DFT results

PBE run on SrCaCu2S4 in P4/mmm finished: volume of the conventional unit cell (8 atoms) = 170.2 Å³
r2SCAN run on rhombohedral Na2Li2SrP2 in R-3m finished: volume of the conventional unit cell (hexagonal axes) = 436.7 Å³, number of formula units Z = 3
PET-OMat-S (machine-learned potential) run on TaRuRhAl in P4mm finished: volume of the conventional unit cell (4 atoms) = 59.35 Å³
r2SCAN+rVV10 run on rhombohedral Zr2BrCl in R3m finished: volume of the conventional unit cell (hexagonal axes) = 285.7 Å³, number of formula units Z = 3, volume per atom = 23.81 Å³
r2SCAN+rVV10 run on monoclinic Hf4ON in P2_1/c finished: volume of the conventional unit cell = 181.6 Å³, number of atoms in the cell = 12, volume per atom = 15.13 Å³
r2SCAN run on orthorhombic MgRhIr2 in Imm2 finished: volume of the conventional unit cell (Z = 2) = 114.2 Å³
PBEsol run on tetragonal KBiZr2O6 in P4/mmm finished: volume of the conventional unit cell (Z = 1) = 139.2 Å³, volume per atom = 13.92 Å³
rev-vdW-DF2 run on tetragonal K2CdBr2F2 in I4/mmm finished: volume of the conventional unit cell = 333.1 Å³, number of atoms in the cell = 14
r2SCAN+rVV10 run on monoclinic KNa3WO5 in C2/m finished: volume of the conventional unit cell = 575.6 Å³, number of formula units Z = 4
r2SCAN+D3(BJ) run on triclinic ordered Hf0.5Ti0.5TaPtS6 in P1 finished: volume of the conventional unit cell (18 atoms) = 358.4 Å³
PBEsol run on hexagonal close-packed Mg finished: volume of the conventional unit cell = 44.83 Å³, number of atoms in the cell = 2, volume per atom = 22.41 Å³
PET-MAD-S 1.6 (machine-learned potential) run on hexagonal MgSn5 in P-62m finished: volume of the conventional unit cell (6 atoms) = 156.1 Å³